Simulation summary

[r²SCAN] zinc-blende CuCl: conduction-band Fröhlich electron–phonon coupling constant = 0.981, binding energy of the electron polaron = 24 meV, m*_pol (electron) = 0.33 m_0, hole Fröhlich coupling constant = 2.41, polaronic binding energy of a hole = 60 meV, hole effective mass including the polaron correction = 2.9 m_0
[r2SCAN+rVV10 and r2SCAN] orthorhombic Ca3BiP (space group Pnma): conduction-band Fröhlich electron–phonon coupling constant = 0.813, binding energy of the electron polaron = 18 meV, hole Fröhlich coupling constant = 1.13, polaronic binding energy of a hole = 25 meV